Computed values

r²SCAN predicts that the La-Rh-Ag-In compound La$_{2}$RhAgIn (No. 11) has a CIE L* of 77, a colour parameter a* of 0.00, a b* coordinate in CIELAB colour space of 1 and a CIE 1976 a,b chroma of 1.
r²SCAN gives SrCaFeO$_{3}$Cl (No. 129) a largest atomic magnetic moment of 3.59 Bohr magnetons, a μ$_{0M}$ of 0.00 T and a FM stabilisation energy against the most favourable competing order of -259.4 meV per magnetic atom.
r²SCAN+rVV10 gives Mo(110) on Ga-ended Ti2GaC(0001) (211 MAX structure) an interface separation energy of 4.09 J m⁻², an adhesion work (no more than twice the surface energy of the metal) of 4.09 J m⁻², a contact angle of 77.7 ° and an interface spacing of 2.20 angstrom.
r²SCAN+U+rVV10 predicts that CsRbCoBr4 (P21/m) has an electron effective mass for density of states calculations of 14 mₑ, a conduction band effective density of states N$_{c}$ at 300 K of 1.4e+21 per cm³, an energy offset of the next same-spin conduction band of 0.01 eV, a hole effective mass of 4.6 mₑ, a density of states effective mass of holes of 6.8 mₑ and a VB effective density of states at 300 K of 4.4e+20 per cm³.
r²SCAN gives the Er-Hg compound ErHg$_{2}$ (No. 191) a bulk elastic modulus of 77 GPa.
r²SCAN with HSE06 band edges gives the TiIr/CdZnTe$_{2}$(110) contact (remark: this method failed its lab check) an n-SBH of 0.47 eV and a p-SBH of 1.01 eV.
r²SCAN predicts that the strontium rhodium germanide SrRh$_{2}$Ge (No. 63) has a G-modulus of 44.9 GPa, an E-modulus of 119 GPa, a Poisson's ratio σ of 0.32, a density of 7.67 g/cm^3, a bulk modulus of 111 GPa and a universal anisotropy factor A$_{U}$ of 0.22.
r²SCAN+rVV10 predicts that La2Hf2O5Te2 (I4/mmm) (at 600 K) has a wavenumber below which vibrational modes carry 50% of the heat current of 56 cm^-1 and a wavenumber below which vibrational modes carry 90% of the heat current of 273 cm^-1.